Simulation summary

Calculations on Pd2Sc3Zn4 in C2/m with DFT-r2SCAN yield a plasma frequency of 2.82 eV, a rms Fermi velocity of 2.92 ×10⁵ m/s, a resistivity times mean free path of 20.3 ×10⁻¹⁶ Ω m², a lowest plasma frequency of 2.27 eV, a highest plasma frequency of 3.43 eV and a resistivity times mean free path along best axis of 14.5 ×10⁻¹⁶ Ω m².